DFT results

Task: estimate the r²SCAN+rVV10 result for In2Se2S (space group R-3m).
Answer: unit cell volume (hexagonal axes) 367.0 Å³ and number of formula units Z 3

Task: estimate the r2SCAN result for MoO₆Ra₂Zn (space group Fm3̄m).
Answer: unit cell volume 557.6 Å³ and number of formula units Z 4

Task: estimate the r2SCAN result for Er₂FeSi₂ (space group C2/m).
Answer: unit cell volume 374.2 Å³, number of formula units Z 4 and volume per atom 18.71 Å³

Q: What does r²SCAN+rVV10 give for RbAl3Te5 (space group Cm)?
A: The unit cell volume is 635.2 Å³ and the number of formula units Z is 2.

Task: estimate the PBEsol result for MgS₂Zn (space group R3m).
Answer: unit cell volume (hexagonal axes) 249.5 Å³ and number of formula units Z 3

Task: estimate the PBEsol result for Ta2CrCo (space group P4/mmm).
Answer: unit cell volume 56.15 Å³ and number of atoms in the cell 4

Q: What does PET-OMat-S (machine-learned potential) give for In₂S₄Te (space group I4/m)?
A: The unit cell volume is 395.4 Å³, the number of atoms in the cell is 14 and the volume per atom is 28.24 Å³.

Task: estimate the PBEsol result for C₄Cr₃Hf₃ (space group P3m1).
Answer: unit cell volume (10 atoms) 121.0 Å³ and volume per atom 12.10 Å³

Task: estimate the r2SCAN result for Cu₂Na₄OTe₂ (space group I4/mmm).
Answer: unit cell volume 618.3 Å³ and number of formula units Z 2

Q: What does MACE-MPA-0 (machine-learned potential) give for Ge2ZrTiO8 (space group Pmm2) (remark: doubtful: it relaxed to a cell whose proportions differ from the given one's by over 8%)?
A: The unit cell volume is 148.3 Å³, the number of formula units Z is 1 and the volume per atom is 12.36 Å³.

Task: estimate the r2SCAN result for CuGe₂SrZn (space group I4̄m2).
Answer: unit cell volume 191.7 Å³ and number of formula units Z 2

Task: estimate the SevenNet-0+D3(BJ) (machine-learned potential) result for LiH₄PCO₃ (space group P2₁/c).
Answer: unit cell volume 387.0 Å³ and number of formula units Z 4

Q: What does r²SCAN+D3(BJ) give for HfSSe₃Zr (space group Cm)?
A: The unit cell volume (12 atoms) is 296.8 Å³.

Task: estimate the PBEsol result for ferrotapiolite (iron(II) tantalate).
Answer: unit cell volume (18 atoms) 206.0 Å³

Task: estimate the r2SCAN result for La₄S₃Sb (space group Pmmm).
Answer: unit cell volume 224.0 Å³ and number of formula units Z 1

Q: What does r2SCAN give for AlLa₃Sn₂Tl₃ (space group Cm)?
A: The unit cell volume (Z = 2) is 535.1 Å³ and the volume per atom is 29.73 Å³.